{"formula": "Mo2Si3Ti3", "sg": "Amm2", "xc": "r²SCAN", "mean Bader charge (Ti) [e]": 1.20, "mean Bader charge (Mo) [e]": 0.10, "mean Bader charge (Si) [e]": -1.26}
{"formula": "Ca2Cl5In", "sg": "Cmcm", "xc": "r2SCAN+rVV10", "mean Bader charge (Ca) [e]": 1.60, "mean Bader charge (In) [e]": 0.81, "mean Bader charge (Cl) [e]": -0.80}
{"formula": "CaY2Zn3", "sg": "P4/mmm", "xc": "r²SCAN", "mean Bader charge (Ca) [e]": 1.30, "mean Bader charge (Y) [e]": 1.48, "mean Bader charge (Zn) [e]": -1.42}
{"formula": "AtLiO6Ra2", "sg": "Fm-3m", "xc": "r²SCAN", "mean Bader charge (Li) [e]": 0.93, "mean Bader charge (Ra) [e]": 1.65, "mean Bader charge (At) [e]": 3.24, "mean Bader charge (O) [e]": -1.24}
{"formula": "Au6BaGe3", "sg": "R3", "xc": "r²SCAN", "mean Bader charge (Ba) [e]": 1.39, "mean Bader charge (Au) [e]": -0.46, "mean Bader charge (Ge) [e]": 0.46}
{"formula": "Co6P4Ti", "sg": "P-6m2", "xc": "r²SCAN", "mean Bader charge (Ti) [e]": 1.53, "mean Bader charge (Co) [e]": 0.14, "mean Bader charge (P) [e]": -0.59}
{"formula": "Au2Pt7Y3", "sg": "R-3m", "xc": "r²SCAN", "mean Bader charge (Y) [e]": 1.85, "mean Bader charge (Pt) [e]": -0.67, "mean Bader charge (Au) [e]": -0.44}
{"formula": "filled beta-Mn-type Mo3NPt2", "xc": "r²SCAN", "mean Bader charge (Mo) [e]": 1.08, "mean Bader charge (Pt) [e]": -0.87, "mean Bader charge (N) [e]": -1.48}
{"formula": "FO7RuTa2", "sg": "Cmmm", "xc": "r²SCAN", "mean Bader charge (Ru) [e]": 2.23, "mean Bader charge (Ta) [e]": 3.10, "mean Bader charge (O) [e]": -1.10, "mean Bader charge (F) [e]": -0.74}
{"formula": "Cl5K2RbTl2", "sg": "Immm", "xc": "r2SCAN+rVV10", "mean Bader charge (Rb) [e]": 0.85, "mean Bader charge (K) [e]": 0.85, "mean Bader charge (Tl) [e]": 0.71, "mean Bader charge (Cl) [e]": -0.80}
{"formula": "Sc4SbAsTe2", "sg": "P2/m", "xc": "r²SCAN", "mean Bader charge (Sc) [e]": 1.59, "mean Bader charge (Sb) [e]": -1.71, "mean Bader charge (As) [e]": -1.92, "mean Bader charge (Te) [e]": -1.36}
{"formula": "CuInS2 (copper indium sulfide)", "sg": "R3m", "xc": "r²SCAN", "mean Bader charge (Cu) [e]": 0.52, "mean Bader charge (In) [e]": 1.36, "mean Bader charge (S) [e]": -0.94}
{"formula": "O11Pb2Se2V2", "sg": "P-1", "xc": "r²SCAN", "mean Bader charge (Pb) [e]": 1.54, "mean Bader charge (V) [e]": 2.29, "mean Bader charge (Se) [e]": 2.09, "mean Bader charge (O) [e]": -1.08}
{"formula": "Ca2SiS4", "sg": "Ama2", "xc": "r²SCAN", "mean Bader charge (Ca) [e]": 1.55, "mean Bader charge (Si) [e]": 2.70, "mean Bader charge (S) [e]": -1.45}
{"formula": "Ga3NiTi4", "sg": "Pmm2", "xc": "r²SCAN", "mean Bader charge (Ti) [e]": 1.16, "mean Bader charge (Ni) [e]": -1.31, "mean Bader charge (Ga) [e]": -1.12}
{"formula": "Ba13Ca2", "sg": "P-1", "xc": "r²SCAN", "mean Bader charge (Ba) [e]": 0.16, "mean Bader charge (Ca) [e]": -1.05}